First-principles data

Q: What does r2SCAN+rVV10 shifted to the HSE06 gap give for Cs₃Ca₂I₂Br₅ (I4/mmm)?
A: The onset of direct absorption at 1 per μm is 5.47 eV, the calculated onset above band gap is 0.13 eV, the onset of direct absorption at 10 per μm is 5.79 eV, the direct absorption at 589 nm is 0.00 per μm and the efficiency of an ideal solar cell 0.5 μm thick by direct absorption is 0.0 %.